Simulation summary

Q: What does HISS give for ilmenite-type ZnSnO3 [R-3] (+1.2% uniaxial strain along [0001])?
A: The lowest Γ-point phonon frequency excluding acoustic modes (imaginary reported as negative) is 116.4 cm-1.

Task: estimate the Stillinger-Weber (force field) result for CdHg3ZnS5 [R3m] (under 0.5 GPa).
Answer: lowest Γ-point phonon frequency excluding acoustic modes (imaginary reported as negative) 35.51 cm-1